Simulation summary

Q: What does r²SCAN+rVV10 give for C8H10ClNO3 [P-1, No. 2]?
A: The elastic constant C44 is 26.5 GPa, the elastic constant C55 is 3.5 GPa, the elastic constant C66 is 6.0 GPa, the elastic constant C14 is 1.3 GPa, the elastic constant C15 is -1.7 GPa and the elastic constant C16 is -1.4 GPa.

Q: What does r²SCAN+U give for SrFe3(P2O7)2 [P21/c, No. 14]?
A: The elastic constant C11 is 150 GPa, the elastic constant C12 is 57.7 GPa, the elastic constant C13 is 73.9 GPa, the elastic constant C22 is 137 GPa, the elastic constant C23 is 72.1 GPa and the elastic constant C33 is 187 GPa.

Q: What does r²SCAN+U give for MnNbO3 [P-1]?
A: The elastic constant C44 is 43.0 GPa, the elastic constant C55 is 51.8 GPa, the elastic constant C66 is 68.5 GPa, the elastic constant C14 is 13.0 GPa, the elastic constant C15 is -10.9 GPa and the elastic constant C16 is -13.8 GPa.

Q: What does r2SCAN give for La6MgSn2S14 [P3, No. 143]?
A: The elastic constant C11 is 102 GPa, the elastic constant C12 is 35.5 GPa, the elastic constant C13 is 48.0 GPa, the elastic constant C33 is 71.5 GPa, the elastic constant C44 is 36.2 GPa and the elastic constant C14 is -2.8 GPa.